DFT results

r2SCAN run on Ta5CrRu4 in P4/mmm, No. 123 finished: compression modulus = 257 GPa
HSE06 run on wolframite-type indium vanadate, +2.4% equibiaxial strain in (001) finished: theoretical E_g (direct) = 3.010 eV
r2SCAN with spin–orbit coupling run on BiZrO4 in P-1, No. 2 (remark: The undoped crystal's own electrons and holes change the coefficient by 10 μV/K or more up to 10¹⁸ per cm³ at 900 K, and the second set's often at heavier doping and lower temperature too. Those values hang on the gap, and on giving electrons and holes the same relaxation time. r2SCAN usually makes a gap too narrow. HSE06 gives these bands a gap of 2.26 eV) finished: undoped electrical conductivity over relaxation time along the best-conducting direction at 900 K = 0.0014 ×10¹⁸ per Ω m s, intrinsic conductivity per relaxation time σ/τ at 900 K along the second most conductive axis = 0.0011 ×10¹⁸ per Ω m s, undoped electrical conductivity over relaxation time along the third principal axis at 900 K = 0.00063 ×10¹⁸ per Ω m s
HSE06 run on Ra2CuMn(P2O7)2 in P1, No. 1 finished: theoretical bandgap energy = 2.60 eV
r2SCAN run on TaTe3 in Cmcm, No. 63 finished: (1/ρ)(dρ/dT) at 300 K = 0.35 % per K, resistivity ρ at T = 77 K = 12 μΩ-cm, resistivity of a 8 nm nanowire along the most favorable of the three axes at 300 K = 37 μΩ-cm, current-weighted average electron MFP ⟨ℓ⟩ at 300 K = 4.5 nm, transport relaxation time τ_tr (Drude model, 300 K) = 8.4 fs, electronic thermal conductivity from the Wiedemann–Franz law at 300 K = 12 W m-1 K-1
r2SCAN run on La4SiSe2S in P2/m, No. 10 finished: phonon energy ħω below which 50% of the resistivity ρ(77 K) arises = 13 meV
r2SCAN run on Li7TaO6 in R3, No. 146 finished: percent change in lattice parameter a per 1% change in volume = 0.36, percent expansion of the c axis for 1% volume expansion = 0.28
HSE06 run on Ca6RuO8 in Fm-3m, No. 225 finished: high-frequency relative permittivity = 3.52, optical refractive index = 1.88, linear birefringence = 0.000, normal-incidence reflectance below the band gap = 0.093, electronic polarizability = 22.9 Å³ per formula unit
HSE06 run on Cs(NO3)2 in C2/c, No. 15 finished: size of the largest magnetic moment inside any oxygen atomic sphere = 0.14 μB
r2SCAN+rVV10 run on C16H16 in P2_1/c, No. 14 finished: hull distance = 90 meV per atom, crystal binding energy relative to isolated atoms = 5.09 eV atom⁻¹, ρ_calc = 1.32 g/cm^3
PET-OMat-S+D3(BJ) (machine-learned potential) run on BaIn2TeSe3 in C2, No. 5, -1% equibiaxial strain in (100) finished: strain energy = 1.059 meV per atom, ⟨σ_∥⟩ (tension positive) = -0.538 GPa
r2SCAN with spin–orbit coupling run on SrZn2N2 in P-3m1, No. 164, free carriers (electrons) finished: thermopower at 300 K for a doping level of 1e+18 cm⁻³ = -240 uV/K, thermopower at 300 K for a doping level of 1e+19 cm⁻³ = -87 uV/K, thermopower at 300 K for a doping level of 1e+20 cm⁻³ = -26 uV/K
r2SCAN+rVV10 run on CsHgBr3 in C2/c, No. 15 finished: occupation n_5p per Cs atom = 6.0, occupied Cs 5p band centre relative to the VBM = -6.93 eV, occupation n_5d per Hg atom = 9.9, occupied Hg 5d band centre relative to the VBM = -5.84 eV, occupation n_4p per Br atom = 5.6, occupied Br 4p band centre relative to the VBM = -1.45 eV
r2SCAN run on Ta5GaGe2 in I4/mcm finished: occupation n_5d per Ta atom = 4.1, centroid of the occupied Ta 5d PDOS (E_F = 0) = -2.51 eV, occupation n_4s per Ga atom = 1.1, centroid of the occupied Ga 4s PDOS (E_F = 0) = -7.58 eV, occupation n_4p per Ga atom = 2.5, centroid of the occupied Ga 4p PDOS (E_F = 0) = -3.20 eV
r2SCAN run on SnSiO4 in I-4, at 10 GPa finished: volume = 12.1 Å³ per atom
r2SCAN+rVV10 run on CrSiSe3 in R-3, No. 148, 600 K finished: frequency below which phonons contribute 50% of κ_L in 100 nm grains = 61 cm⁻¹, frequency below which phonons contribute 90% of κ_L in 100 nm grains = 111 cm⁻¹